First-principles data

| compound | space group | method | remark | result |
|---|---|---|---|---|
| Co7La2 | R-3m, No. 166 | r2SCAN | - | magnetic moment 9.66 μB per formula unit |
| Ca6VMo5O24 | P-1 | r²SCAN+U | - | magnetic moment per formula unit 0.00 μB |
| Nb2Ac5O12 | C2/m, No. 12 | r2SCAN | - | total magnetic moment 0.00 μB/formula unit |
| AlCuO2 | P4_2/mmc, No. 131 | r2SCAN | - | magnetic moment 0.00 μB per formula unit |
| TcRePb2O6 | Imma, No. 74 | r2SCAN | the magnetic order is undecided | total magnetic moment 0.00 μB/formula unit |
| K2Na(BF4)3 | P213 | r²SCAN+rVV10 | - | total magnetic moment 0.00 μB per formula unit |
| CuSbS | Pnma | r2SCAN | - | M_tot per f.u. 0.00 μB |
| UAu2KI8 | P-1, No. 2 | r²SCAN+rVV10 | - | total magnetic moment 0.00 μB per formula unit |
| Th6Ni4MgN11 | Immm, No. 71 | r²SCAN+rVV10 | the magnetic order is undecided | magnetic moment 0.19 μB per formula unit |
| Co2RuLa | R3m, No. 160 | AM05 | other calculations of this phase find no net moment | magnetic moment 2.43 μB/formula unit |
| Ti7LaO12 | P1, No. 1 | r²SCAN+U | - | magnetic moment 7.0 μB/formula unit |
| Al2Co | P-3m1, No. 164 | r2SCAN | - | magnetic moment 0.00 μB per formula unit |